Computed values

We ran r²SCAN on AgZnGaS3 [Cm, monoclinic] and found that its theoretical Kane energy at the minimum direct band gap is 1.28 eV and its theoretical blueshift of the optical absorption onset from the electronic band gap is 0.51 eV.

We ran r2SCAN+rVV10 on Rb2Sc2SnSe5 [P21/m] (gap: HSE06, wavelength: 589, thickness: 500) and found that its theoretical Kane energy at the minimum direct band gap is 0.43 eV.

We ran r2SCAN+rVV10 on NbI5Cl6 [P-1, triclinic] and found that its theoretical Kane energy at the minimum direct band gap is 0.48 eV.

We ran r2SCAN+rVV10 on Ga2TeSe2 [Cc, monoclinic] and found that its theoretical Kane energy at the minimum direct band gap is 2.42 eV and its theoretical blueshift of the optical absorption onset from the electronic band gap is 0.18 eV.

We ran r²SCAN on tetragonal tin monoxide and found that its theoretical Kane energy at the minimum direct band gap is 5.27 eV and its theoretical blueshift of the optical absorption onset from the electronic band gap is 1.88 eV.

When As8O11 [P1] is calculated with r²SCAN, the theoretical Kane energy at the minimum direct band gap is 0.49 eV.

We ran r2SCAN+rVV10 on InGaCl4 [Pnna, orthorhombic] and found that its theoretical Kane energy at the minimum direct band gap is 0.00 eV.

When CaTa2O6 [P-31m] (gap: HSE06, wavelength: 589, thickness: 500) is calculated with r²SCAN, the theoretical Kane energy at the minimum direct band gap is 0.23 eV.